DFT results

Crystal & Space group & Theory & Ratio of the lowest phonon gap's upper edge to its lower by r2SCAN (1 if there is no gap) & Zero-point energy by r2SCAN [meV per atom] & Vibrational entropy at 298 K by r2SCAN [J/(mol K)] \\
\hline
CsCdP & P-6m2 & r2SCAN, harmonic & 1.81 & 22.6 & 135.9 \\